* RhAs [Pnma, orthorhombic]: DFT-r2SCAN ρa(300 K) 96 μΩ cm, 300 K resistivity in the b direction 50 μΩ cm, ρ (I ∥ c) at 300 K 41 μΩ cm